| Formula | Space group | Functional | Shear modulus [GPa] | Young's modulus [GPa] |
|---|---|---|---|---|
| CoSn | No. 191 | r²SCAN | 65 | 163 |
| NaSc3S4 | No. 166 | r2SCAN+rVV10 | 46 | 115 |